Calculated properties

Sc4NiPd3 (P4/mmm); DFT (r2SCAN); formation energy relative to the convex hull 4 meV/atom; E_coh 4.93 eV/atom; density of states at the Fermi energy 0.62 per eV per atom; bare electronic specific heat coefficient γ 11.60 mJ/(mol K²); density ρ 6.69 g/cm^3
Nb3W2Mo2 (P-1); DFT (r2SCAN); formation energy relative to the convex hull 40 meV/atom; E_coh 6.70 eV/atom; density of states at the Fermi energy 0.51 per eV per atom; bare electronic specific heat coefficient γ 8.40 mJ/(mol K²); density ρ 11.99 g/cm^3; formation energy with SOC -0.056 eV/atom
RuPtAgAl (F-43m); PBEsol+DMFT; electronic specific heat coefficient Cel/T 20.828 mJ/(mol K²)
MgCr4S8 (R3m); DFT (r2SCAN); formation energy relative to the convex hull 94 meV/atom; E_coh 4.00 eV/atom; density of states at the Fermi energy 0.23 per eV per atom; bare electronic specific heat coefficient γ 7.2 mJ/(mol K²); density ρ 3.41 g/cm^3